Calculated properties

HSE predicts that a substitutional Ag impurity at the Si site in amorphous Hf18.18Si18.18O45.45N18.18 (remark: this method failed its lab check in oxides; a learned potential made the glass; the carrier often lies away from the defect) has a standard deviation of the (-1/-2) charge transition level above the VBM across sites of 0.45 eV and a standard deviation of the (-1/-3) charge transition level above the VBM across sites of 0.19 eV.